Q: What does r2SCAN give for AgGa4Al3 (C2/m)?
A: The ħω_p (intraband, unscreened) is 9.18 eV, the lowest unscreened intraband plasma energy over electric-field directions is 8.39 eV, the lowest volume plasmon energy Ep is 14.19 eV, the LSPR quality factor −ε′/ε″ (λ = 633 nm) is 1.6, the absorptance averaged over the solar spectrum in the opaque limit is 13 % and the VLT (10 nm film) is 10 %.

Task: estimate the r2SCAN result for BaGe3 (P63/mmc).
Answer: heat of formation -0.4 eV per atom

Q: What does r2SCAN+rVV10 give for the (010) surface of TbTe3 (Cmcm) (outermost layer 2 Te, subsurface Tb)?
A: The energy per unit area to cleave the crystal is 23.4 meV Å⁻² and the mean tensile surface stress (τ11 + τ22)/2 is 0.0 N/m.

Q: What does PBEsol give for Cd2SnSTe2 (Imm2)?
A: The volume per atom is 26 Å³/atom.

Task: estimate the r2SCAN+U result for CrY2LiO6 (P21/c).
Answer: theoretical direct band gap 0.66 eV

Q: What does HSE06 give for YBa2F7 (P21/c)?
A: The theoretical band gap is 9.2 eV.

Task: estimate the r2SCAN+rVV10 result for CsAuCl2 (R-3m).
Answer: cesium 5p occupation number per atom 6.0, mean energy of the filled cesium 5p states measured from the valence band edge -6.71 eV, gold 5d occupation number per atom 9.6, mean energy of the filled gold 5d states measured from the valence band edge -1.49 eV, chlorine 3p occupation number per atom 5.6 and mean energy of the filled chlorine 3p states measured from the valence band edge -2.09 eV

Q: What does r2SCAN+rVV10 give for GaSe/SnS bilayer?
A: The E_bind is 15.1 meV Å⁻², the separation between the two sheets is 3.50 Å and the interface dipole potential step is -0.0580 eV.